Calculated properties

crystal & symmetry & functional & result \\
\hline
RbAtBr₄ & #15 & r2SCAN+rVV10 & hole effective mass along the b axis 2.3 mₑ; hole eff. mass (7° from [101]) 2.7 mₑ; hole eff. mass (16° from [101̄]) 3.6 mₑ \\
SrN₂H₆I₂ & #12 & r2SCAN+rVV10 & hole eff. mass (19° from [101]) 0.93 mₑ; hole effective mass along the b axis 4.6 mₑ; hole eff. mass (24° from [101̄]) 14 mₑ \\
C₁₆H₁₁NO₂ & #2 & r2SCAN+rVV10 & effective mass of holes at 3° to the a-axis 1.9 mₑ; hole effective mass at 6° from the c axis 4.4 mₑ; effective mass of holes at 2° to the ac-plane normal 20 mₑ \\
AgRb₂PSe₄ & #2 & r2SCAN+rVV10 & hole effective mass along the b axis 0.74 mₑ; hole mass 17° off the bc-plane normal 3.1 mₑ; valence-band hole effective mass at an angle of 5° to the reciprocal axis c* 5.8 mₑ \\